Formula & Space group & Case & measured & Method & Result \\
\hline
rhombohedral Cu$_{2}$MnTi$_{3}$Se$_{8}$ & No. 166 & - & - & phonons alone in PBEsol, with the spins held in order, at 300 K & electron MFP for e-ph scattering ℓ$_{e}$-ph(300 K) 3.0 nm; phonon contribution to the electrical resistivity at 300 K 134.04 μΩ·cm \\
rhombohedral TlScSe$_{2}$ & No. 166 & - & - & r2SCAN+rVV10 & specific heat c$_{v}$ at 298 K 0.236 J/(g K) \\
cubic MgCd$_{3}$S$_{4}$ & No. 215 & - & - & PBEsol, with HSE06's band energies & ambipolar electron-hole mobility 41 cm² V⁻¹ s⁻¹ \\
cubic MgYCu$_{4}$ & No. 216 & - & - & GGA-PBEsol & bulk resistivity at room temperature 14 μΩ·cm \\
CdZnSe2 & Pmn21 & at 300 K & - & r2SCAN+rVV10 & lattice thermal conductivity (k$_{L}$) 4.6 W/m-K; lattice thermal conductivity κ$_{pure}$ of isotopically pure material 4.7 W/m-K; lattice thermal conductivity at a grain size of 100 nm 2.7 W/m-K; lattice heat diffusivity 2.9 mm²/s; isochoric volumetric heat capacity 1.57 MJ/(m³ K); mode-heat-capacity-weighted average anharmonic linewidth as a percentage of frequency 2.0 \\
tetragonal YNiGa$_{3}$Ge & No. 107 & - & - & r²SCAN & bare conduction-electron plasma energy E$_{p}$ 4.50 eV; minimum unscreened plasma energy over polarizations 2.96 eV; position of the lowest plasmon resonance 15.14 eV; fraction of incident sunlight absorbed by an opaque specimen 37 %; daylight transmittance of a 10 nm film 15 %; bandwidth of hyperbolic dispersion 0.00 eV \\
Ta3W2Pd & P4/mmm & - & - & r²SCAN & mean atomic volume 17 Å^3/atom \\
rhombohedral LaIr$_{3}$ (0001) surface & No. 166 & top layer La, then 3 Ir & - & r²SCAN & work function Φ 1.8 eV \\
orthorhombic CaAg$_{5}$In$_{2}$ & No. 71 & - & - & r²SCAN & interband contribution to ε$_{2}$ at 0.5 eV 77; interband contribution to ε$_{2}$ at 0.75 eV 38; interband contribution to ε$_{2}$ at 1 eV 37; interband contribution to ε$_{2}$ at 1.25 eV 28; interband contribution to ε$_{2}$ at 1.5 eV 21; interband contribution to ε$_{2}$ at 2 eV 8.4 \\
rhombohedral CdZn$_{3}$O$_{4}$ & No. 160 & - & - & TASK & electron effective mass 0.22 m_0 \\
triclinic Hg$_{3}$Bi$_{4}$Sb$_{2}$ & No. 2 & - & - & r2SCAN+rVV10 & C$_{11}$ 64.4 GPa; C$_{12}$ 5.5 GPa; C$_{13}$ 3.3 GPa; C$_{22}$ 70.4 GPa; C$_{23}$ 20.4 GPa; C$_{33}$ 49.5 GPa \\
AgCuSn2S4 & Fmm2 & - & - & r²SCAN & real part of the dielectric function at 633 nm 4.3; ε$_{2}$ at 633 nm 3.2 \\
V4Mn5Si & P4/mmm & - & - & r²SCAN & V 3d PDOS at E$_{F}$ (states/eV/V atom) 0.30; Mn 3d PDOS at E$_{F}$ (states/eV/Mn atom) 0.32; Si 3p PDOS at E$_{F}$ (states/eV/Si atom) 0.18 \\
monoclinic Hg$_{2}$Se$_{2}$U & C2/m & - & - & r2SCAN+rVV10 & E$_{f}$ -0.8 eV per atom \\
MgPtIn5 & P4/mmm & - & - & r²SCAN & resistivity–mean free path product along the worst axis 12.8 ×10⁻¹⁶ Ω m² \\
tetragonal Ca$_{2}$GaAl$_{7}$ & No. 99 & - & - & r²SCAN & C$_{11}$ 88.4 GPa; C$_{12}$ 46.4 GPa; C$_{13}$ 37.7 GPa; C$_{33}$ 143 GPa; C$_{44}$ 28.8 GPa; C$_{66}$ 29.7 GPa \\
LaMgInTe3 & Cmcm & - & - & r2SCAN+rVV10 & DOS effective mass m$_{d}$* of the conduction band 1.3 m_0; 300 K effective density of conduction-band states N$_{C}$ 3.8e+19 per cm³; energy difference between the first and second conduction bands 0.00 eV; hole effective mass 0.61 m_0; valence-band density-of-states effective mass 1.1 m_0; 300 K effective density of valence-band states N$_{V}$ 2.8e+19 per cm³ \\
monoclinic SrGeNb$_{2}$O$_{8}$ & No. 12 & -2% biaxial strain in the (001) plane & - & HSE06+BSE & E$_{b}$ (lowest direct exciton) 1.222 eV; E$_{opt}$ (first bright exciton) 4.745 eV; n(589 nm) with excitonic effects 1.931 \\
hexagonal PdAu$_{3}$ (10$\bar{1}$0) surface & No. 194 & 9.8 Å film & - & r²SCAN & average distance from each atom to its closest neighbor 2.781 angstrom; distance between the top and bottom atomic planes of the slab 7.613 angstrom; minimum nearest-neighbour distance 2.775 angstrom \\
CdAt2 & I-42d & - & - & HSE & mean atomic volume 49 Å^3/atom \\
ilmenite-type MgGeO3 & R-3 & -2% uniaxial strain along [0001] & unstrained MgGeO3 (phase not stated): refractive index = 1.759 (at 589 nm, greatest principal value) & r2SCAN+D3(BJ) & wavenumber of the lowest-lying optical phonon at the Brillouin zone centre (negative if imaginary) 211.2 1/cm; average ε$_{∞}$ 3.378; orientationally averaged refractive index in the long-wavelength limit 1.838; extraordinary minus ordinary refractive index -0.091 \\
cubic Cu$_{3}$Ti$_{4}$O$_{12}$ & No. 204 & - & - & r²SCAN & mean Bader basin volume V$_{Bader}$ of Cu 8.6 Å^3; mean Bader basin volume V$_{Bader}$ of Ti 6.9 Å^3; mean Bader basin volume V$_{Bader}$ of O 11.8 Å^3 \\
tetragonal Fe$_{2}$CrAl & No. 123 & - & - & r²SCAN & Fe 3d PDOS per atom integrated over occupied states 6.8; Fe 3d-band center vs. E$_{F}$ (occupied states) -2.63 eV; Cr 3d PDOS per atom integrated over occupied states 5.2; Cr 3d-band center vs. E$_{F}$ (occupied states) -2.13 eV; Al 3p PDOS per atom integrated over occupied states 2.5; Al 3p-band center vs. E$_{F}$ (occupied states) -3.89 eV \\
LaCe2YP4 & P2/m & - & - & r²SCAN & Y–P nearest-neighbor distance 2.91 angstrom; Ce–P nearest-neighbor distance 2.92 angstrom; La–P nearest-neighbor distance 2.98 angstrom \\